First-principles data

SrWO3 (Pm-3m) by r2SCAN-L → cell volume V (5 atoms) 64.02 Å³
TiCaO2Se (P3m1, no. 156) by PBE → cell volume V 75.71 Å³, number of atoms in the cell 5, volume per atom 15.14 Å³